DFT results

orthorhombic perovskite AgNbO3 (Pbcm) | r2SCAN with the gap of HSE06, with independent particles | highest principal refractive index n_max (633 nm): 2.49
monoclinic CsCoRuCl6 (C2) | HSE06 | magnitude of the largest Co magnetic moment within atomic spheres: 2.68 μB | magnitude of the largest Ru magnetic moment within atomic spheres: 0.75 μB
amorphous Si52B34Mg14 oxide | r2SCAN+rVV10 (remark: a learned potential made the glass) | high-frequency dielectric constant: 2.27 | static dielectric constant: 4.70
tetragonal ordered Cs2Sr0.5Ca0.5MgBi2 (I-42m) | HSEsol (remark: doubtful: it includes the strain energy of another functional's geometry) | alloy formation enthalpy from the P-4m2 parent compounds Cs2SrMgBi2 and Cs2CaMgBi2: 0.728 meV atom⁻¹
cubic Fr2LiScF6 (Fm-3m) | r2SCAN | V/N: 17.1 Å3/atom
monoclinic Tl2PrYSe4 (P2/m) | HSE06 (remark: 4f levels left out) | computed smallest direct gap: 1.76 eV | computed band-gap energy (incl. SOC): 1.57 eV | computed smallest direct gap including spin–orbit coupling (SOC): 1.72 eV
tetragonal Co2AuCu (P4/mmm) | EAM (force field) (remark: doubtful: it relaxed to a cell whose proportions differ from the given one's by over 8%) | V/N: 12.7 Å3/atom
CdGa4As4S (R3m), F on S's site | r2SCAN with HSE06 band edges | 0–0 transition energy for hole capture starting from charge state -1: 0.81 eV | lattice relaxation energy for hole capture by the -1 charge state: 0.29 eV | average phonon energy for hole capture in charge state -1: 20 meV | lower limit on the Huang–Rhys factor for hole capture by a center of charge -1: 14.7 | ΔE_b (classical, nonradiative hole capture, q = -1): 0.23 eV | photoluminescence peak energy for radiative recombination of a valence-band hole with the defect in charge state -1: 0.52 eV
rhombohedral La2MgHfO6 (R-3) | HSE06 | computed smallest direct gap: 6.34 eV | computed band-gap energy (incl. SOC): 6.27 eV | computed smallest direct gap including spin–orbit coupling (SOC): 6.29 eV
orthorhombic Hf5ZrSn2Ge (Amm2), -2.4% uniaxial strain along [010] | PBEsol | V/N: 20.6 Å3/atom
monoclinic K3NdAs2S8 (C2/c) | r2SCAN+rVV10 | phonon cut-off frequency ν_max: 469 1/cm | maximum ω_LO(Γ): 469 1/cm | average phonon frequency ⟨ω⟩: 188 1/cm | Debye temperature from the mean lattice vibrational frequency: 361 K | largest phonon DOS gap: 112 1/cm | zero-point energy: 35.0 meV atom⁻¹
tetragonal LaMnNiC2 (I-4m2) | r2SCAN | D(E_F): 0.41 per eV per atom
α-Na2UO4 | r2SCAN+rVV10 | magnetic moment: 0.00 μ_B/atom
monoclinic Ag2TiO3 (C2/c), hole-type charge carriers | HSE06+SOC | maximum power factor divided by relaxation time at room temperature: 7.9 ×10¹⁰ W/(m K² s)
two-layer pseudowollastonite (CaSiO3) (C2/c), interstitial O (O_i) | HSE06 | trap level E_t − E_v (+2/+1): 0.63 eV | trap depth E_c − E_t (+2/+1): 5.91 eV | trap level E_t − E_v (+1/0): 0.86 eV | trap depth E_c − E_t (+1/0): 5.68 eV | trap level E_t − E_v (0/-2): 2.65 eV | trap depth E_c − E_t (0/-2): 3.89 eV
hexagonal Xe (P6_3/mmc) | LDA | V/N: 49.7 Å3/atom
IrBiAs (P21/c), holes | HSE06+SOC | Seebeck coefficient α for a doping density of 1e+18/cm³ at room temperature: 477 μV K⁻¹ | Seebeck coefficient α for a doping density of 1e+19/cm³ at room temperature: 282 μV K⁻¹ | Seebeck coefficient α for a doping density of 1e+20/cm³ at room temperature: 119 μV K⁻¹ | Seebeck coefficient α for a doping density of 1e+21/cm³ at room temperature: 36 μV K⁻¹
tetragonal Zr3Pd4Bi2Sb2 (I-42m), hole-type charge carriers | HSE06+SOC | Seebeck coefficient α for a doping density of 1e+18/cm³ at 600 K: 543 μV K⁻¹ | Seebeck coefficient α for a doping density of 1e+19/cm³ at 600 K: 407 μV K⁻¹ | Seebeck coefficient α for a doping density of 1e+20/cm³ at 600 K: 215 μV K⁻¹ | Seebeck coefficient α for a doping density of 1e+21/cm³ at 600 K: 80 μV K⁻¹
ScZnSn (P63/mmc) | r2SCAN | ω_p: 4.18 eV | RMS Fermi velocity: 5.45 ×10⁵ m/s | ρ_0λ product: 16.5 ×10⁻¹⁶ Ω m² | ħω_p,min: 3.63 eV | largest principal value of ω_p: 5.11 eV | product of resistivity and electron mean free path along the most favourable axis: 12.1 ×10⁻¹⁶ Ω m²
Cu3BS4 (I-42m) | r2SCAN | phonon resistivity ρ_ph perpendicular to c at room temperature: 34.71 μΩ-cm | 300 K lattice-scattering resistivity along c: 26.28 μΩ-cm | electron-phonon mass enhancement parameter λ: 0.269 | conduction-electron mean free path at room temperature: 7.683 nm
CoSi(100) [P2_13] on top of AgAlSe2(101) [I-42d] | r2SCAN+rVV10 | minimum distance across the interface d_min: 2.39 Å | dipole-induced potential shift at the interface: -0.237 eV
orthorhombic LaCo3Pd2 (Cmmm), -1% uniaxial strain along [010] | r2SCAN+rVV10 | V/N: 16.0 Å3/atom
orthorhombic SbO(PO4) (P2_12_12_1) | r2SCAN | average partial charge on antimony by Bader partitioning: 3.24 e | average partial charge on phosphorus by Bader partitioning: 3.90 e | average partial charge on oxygen by Bader partitioning: -1.43 e
LaNi2Sb2 (C2/m) | r2SCAN | Fermi-level DOS including spin-orbit effects: 0.45 per eV per atom
orthorhombic ordered MgSe0.8S0.2 (Immm), missing Se atom (V_Se), site 4j at 0.5 0 0.3, in the growth that favours it most | r2SCAN with HSE06 band edges (remark: further charges may be stable) | formation energy at the VBM for charge state +2: -2.60 eV | formation energy at the VBM for charge state +1: -0.60 eV | formation energy at the VBM for charge state 0: 1.62 eV
InB3NP3 (Pm) | HSEsol | electronic density of states near the Fermi level (within about 0.2 eV): 0.135 states/eV per atom
orthorhombic Ca4In3Si (Pmm2) | r2SCAN | unscreened intraband plasma energy: 3.47 eV | minimum unscreened plasma energy over polarizations: 1.31 eV | energy of the lowest-lying plasmon: 11.43 eV | solar absorptivity of the opaque material: 48 % | visible light transmission (VLT) through a 10 nm film: 29 % | bandwidth of hyperbolic dispersion: 0.74 eV
orthorhombic HgCd2Se2S (Cmc2_1) | r2SCAN and r2SCAN+rVV10 | ε_∞: 7.28 | ionic dielectric constant ε_ion: 5.12 | refractive index (RI): 2.70 | birefringence magnitude: 0.027 | sub-gap reflectivity R: 0.211 | electronic polarizability α_e: 26.6 Å³ per formula unit
monoclinic Zr2InN (P2_1/m), substitutional P on the N site (P_N), 1 in 8 | r2SCAN | electronic density of states near the Fermi level (within about 0.4 eV): 0.512 states/eV per atom
monoclinic MnGeOTe (P2_1/m) | r2SCAN | electron effective mass: 0.63 m_e
SrMg11Zn (C2/m) | r2SCAN | absorption cross section per unit volume of a small sphere in water from 400 to 700 nm: 8.8 μm²/μm³ | absorption cross section per unit volume of a small sphere in water from 700 to 1350 nm: 2.2 μm²/μm³
monoclinic K2CdP2O7 (C2/c) | r2SCAN | C44: 23.9 GPa | C55: 26.4 GPa | C66: 27.7 GPa | C15: -6.8 GPa | C25: 3.9 GPa | C35: -1.1 GPa